Q: What does r2SCAN meta-GGA give for Ga2S2Se (Imm2)?
A: The cell volume is 228.8 Å³, the number of atoms in the cell is 10 and the volume per atom is 22.88 Å³.

Task: estimate the MACE-MPA-0+D3(BJ) (machine-learned potential) result for rhombohedral scandium aluminate (#148).
Answer: cell volume (hexagonal axes) 302.8 Å³ and number of atoms in the cell 30